First-principles data

When NiCu2Se3 [P-6m2] is calculated with GGA-PBE (remark: another spin order may be lower), the total moment μ_tot is 0.62 μB per formula unit.
When CuInSn2O6 [Amm2] is calculated with TPSS, the total spin moment is 0.13 μB/formula unit.
When ZnTbCsSe3 [Cmcm] is calculated with r²SCAN+rVV10 (remark: 4f moments left out), the total magnetization per formula unit is 0.00 μB.
We ran r²SCAN on Y3Ir [Pnma] and found that its total magnetic moment is 0.00 μB per formula unit.
When GaCu [C2/m] is calculated with r²SCAN, the magnetic moment is 0.00 μB per formula unit.
We ran r²SCAN on Mg2K3SbO6 [C2/m] and found that its magnetic moment per formula unit is 0.00 μB.
We ran r²SCAN on LiZnGa9TeO18 [P3] and found that its total magnetization per formula unit is 0.00 μB.
We ran r²SCAN+rVV10 on Ga3InO6 [P-1] and found that its net moment per formula unit is 0.00 μB.
We ran r²SCAN on CuNbN2 [R-3m] and found that its magnetic moment is 0.00 μB/formula unit.
When Au3CoKC6N6 [P312] is calculated with r²SCAN (remark: doubtful: the run may have ended in a false, metastable or unconverged electronic or spin state), the magnetic moment per formula unit is 1.00 μB.
When CoFeTaTiAs2 [Pmm2] is calculated with r²SCAN, the total spin moment is 0.00 μB per formula unit.
We ran GGA-PBEsol on Pd2FeMn [P4/mmm] (remark: not the ground state) and found that its total magnetic moment is 7.56 μB per formula unit.
When VCu3O5Cl [Cm] is calculated with r²SCAN, the total spin moment is 0.35 μB/formula unit.
When Mg2Bi2Te5 [P-3m1] is calculated with r²SCAN+rVV10, the magnetic moment is 0.00 μB/formula unit.
When SrIrRhO6 [P312] is calculated with LDA, the magnetic moment is 0.00 μB per formula unit.
We ran r²SCAN on Bi2RbF7 [Cmmm] and found that its total magnetization per formula unit is 0.00 μB.
When Ga2FeCl8 [C2/c] is calculated with r²SCAN+U+rVV10, the magnetic moment is 0.00 μB/formula unit.
We ran r²SCAN on MoCrC2 [R-3m] (remark: another spin order may be lower) and found that its magnetic moment is 1.90 μB/formula unit.
We ran r²SCAN+rVV10 on Tm3O4Cl [Cmcm] (remark: 4f moments left out) and found that its magnetic moment is 0.00 μB/formula unit.
We ran r²SCAN on Be2PtCo [I4/mmm] and found that its magnetic moment per formula unit is 0.00 μB.
We ran r²SCAN+D3 on yttrium amide [R3c] and found that its total magnetic moment per formula unit is 0.00 μB.
We ran GGA-PBEsol on Zn2Ti3O [P4_132] and found that its total spin moment is 0.00 μB per formula unit.
We ran r²SCAN+rVV10 on Cs8HO3 [R-3m] and found that its magnetic moment per formula unit is 0.97 μB.
When Ni6Al [R-3] is calculated with r²SCAN (remark: another spin order may be lower), the magnetic moment per formula unit is 2.32 μB.